First-principles data

Calculations on NaAl2S3I [Cm] with HSE06 yield a m$_e$* of 0.36 m0.
With r²SCAN, we obtain for NaBi$_3$O$_{10}$P$_2$ [P1, no. 1] a m$_e$* of 1.20 m0.